DFT results

Compound & Symmetry & Method & Result \\
\hline
Ca2NbMoO6 & P2_1/c & r2SCAN+U & root-mean-square displacement of molybdenum atoms along a at 298 K 0.054 angstrom; rms displacement of Mo along the b axis at 298 K 0.052 angstrom; root-mean-square displacement of molybdenum along the c axis at 298 K 0.054 angstrom; root-mean-square displacement of oxygen atoms along a at 298 K 0.080 angstrom; rms displacement of O along the b axis at 298 K 0.080 angstrom; root-mean-square displacement of oxygen along the c axis at 298 K 0.082 angstrom \\
Rb2LiVO4 & Cmc2_1 & r2SCAN meta-GGA & root-mean-square displacement of rubidium atoms along a at 298 K 0.145 angstrom; rms displacement of Rb along the b axis at 298 K 0.151 angstrom; root-mean-square displacement of rubidium along the c axis at 298 K 0.139 angstrom; root-mean-square displacement of lithium atoms along a at 298 K 0.133 angstrom; rms displacement of Li along the b axis at 298 K 0.142 angstrom; root-mean-square displacement of lithium along the c axis at 298 K 0.133 angstrom \\
scheelite-type lanthanum arsenate & - & r2SCAN meta-GGA & root-mean-square displacement of lanthanum along the c axis at 298 K 0.067 angstrom; √⟨u_⊥c²⟩ of La at 298 K 0.074 angstrom; root-mean-square displacement of arsenic along the c axis at 298 K 0.069 angstrom; √⟨u_⊥c²⟩ of As at 298 K 0.062 angstrom; root-mean-square displacement of oxygen along the c axis at 298 K 0.091 angstrom; √⟨u_⊥c²⟩ of O at 298 K 0.090 angstrom \\
AgTiTeO6 & C2/c & r2SCAN meta-GGA & root-mean-square displacement of tellurium atoms along a at 298 K 0.065 angstrom; rms displacement of Te along the b axis at 298 K 0.070 angstrom; root-mean-square displacement of tellurium along the c axis at 298 K 0.078 angstrom; root-mean-square displacement of oxygen atoms along a at 298 K 0.086 angstrom; rms displacement of O along the b axis at 298 K 0.089 angstrom; root-mean-square displacement of oxygen along the c axis at 298 K 0.093 angstrom \\
MgGa2GeN4 & I-42m & r2SCAN meta-GGA & root-mean-square displacement of nitrogen along the c axis at 298 K 0.065 angstrom; √⟨u_⊥c²⟩ of N at 298 K 0.063 angstrom \\
Rb3I2Cl & P-3m1 & r2SCAN+rVV10 & root-mean-square displacement of rubidium along the c axis at 298 K 0.187 angstrom; √⟨u_⊥c²⟩ of Rb at 298 K 0.184 angstrom; root-mean-square displacement of iodine along the c axis at 298 K 0.185 angstrom; √⟨u_⊥c²⟩ of I at 298 K 0.187 angstrom; root-mean-square displacement of chlorine along the c axis at 298 K 0.186 angstrom; √⟨u_⊥c²⟩ of Cl at 298 K 0.180 angstrom \\
YRh2B2C & I4/mmm & r2SCAN meta-GGA & root-mean-square displacement of yttrium along the c axis at 298 K 0.094 angstrom; √⟨u_⊥c²⟩ of Y at 298 K 0.085 angstrom; root-mean-square displacement of rhodium along the c axis at 298 K 0.074 angstrom; √⟨u_⊥c²⟩ of Rh at 298 K 0.061 angstrom; root-mean-square displacement of boron along the c axis at 298 K 0.074 angstrom; √⟨u_⊥c²⟩ of B at 298 K 0.082 angstrom \\
Nb4V2Si5 & Ibam & r2SCAN meta-GGA & root-mean-square displacement of niobium atoms along a at 298 K 0.056 angstrom; rms displacement of Nb along the b axis at 298 K 0.059 angstrom; root-mean-square displacement of niobium along the c axis at 298 K 0.058 angstrom; root-mean-square displacement of vanadium atoms along a at 298 K 0.063 angstrom; rms displacement of V along the b axis at 298 K 0.055 angstrom; root-mean-square displacement of vanadium along the c axis at 298 K 0.054 angstrom \\